{"formula": "monoclinic Si₆Ge₃CSn₂", "sg": "Cm", "xc": "PBE", "cell volume V [Å³]": 516.4, "number of formula units Z": 2}
{"formula": "orthorhombic HfSnO₄", "sg": "Imma", "xc": "MACE-MPA-0 (machine-learned potential)", "cell volume V [Å³]": 378.6, "number of formula units Z": 4}